vanadyl trifluoride (#7); r2SCAN+rVV10; V-projected mean phonon frequency: 393 cm^-1; O-projected mean phonon frequency: 474 cm^-1; F-projected mean phonon frequency: 328 cm^-1
K3Ag3Sb2 (R-3m); r2SCAN+rVV10; compression modulus: 24 GPa
TiInSb (#129); PBEsol+DMFT; largest lasting magnetic moment of any d shell in the paramagnetic regime: 0.357 μ_B; instantaneous d-shell moment (maximum over sites): 1.694 μ_B; quasiparticle mass enhancement: 1.274
strontium ferrate(IV) (#12); r2SCAN+U shifted to the HSE06 gap; E_onset (direct absorption, α = 1/μm): 3.83 eV; calculated blueshift of the absorption onset from the bandgap: 0.05 eV; E_onset (direct absorption, α = 10/μm): 4.24 eV; direct-transition absorption coefficient α(589 nm): 0.00 per μm; ideal PCE at 0.5 μm absorber thickness (direct transitions only): 0.2 %